Computed values

Calculations on LuSeO3F in P21/m, #11 with r2SCAN+rVV10 yield a unit cell volume of 188.5 Å³ and a number of atoms in the cell of 12.